DFT results

Task: estimate the PBEsol result for CuAuSn6Bi2 [C2].
Answer: unit cell volume (20 atoms) 503.5 Å³

Q: What does PBEsol give for MgZnO2 [P-6m2]?
A: The unit cell volume is 44.77 Å³ and the number of formula units Z is 1.

Q: What does r²SCAN give for CsMgBiBr6 [P-31c]?
A: The unit cell volume (18 atoms) is 731.5 Å³.

Task: estimate the r²SCAN result for Ti2TaMo6 [C2/m].
Answer: unit cell volume 287.1 Å³, number of atoms in the cell 18 and volume per atom 15.95 Å³